First-principles data

[r²SCAN+U] monoclinic ZnCrF4 [No. 14] (remark: the magnetic order is undecided): net magnetic moment = 4.00 μB per formula unit
[DFT-PBE] monoclinic BaSr2Co3O6 [No. 5] (remark: another spin order may be lower): net magnetic moment = 9.0 μB per formula unit